Simulation summary

| Compound | Symmetry | Functional | Resistivity times mean free path, ρλ (mean over directions) [10⁻¹⁶ Ω m²] | Resistivity times mean free path, ρλ (in the basal plane) [10⁻¹⁶ Ω m²] | Resistivity times mean free path, ρλ (along c) [10⁻¹⁶ Ω m²] | Poisson's ratio (Hill average) | Longitudinal speed of sound in a polycrystal [km/s] | Transverse speed of sound in a polycrystal [km/s] |
|---|---|---|---|---|---|---|---|---|
| SnNi₂Ag | P4/mmm, tetragonal | GGA-PBEsol | 9.905 | 9.868 | 9.980 | 0.368 | 4.640 | 2.120 |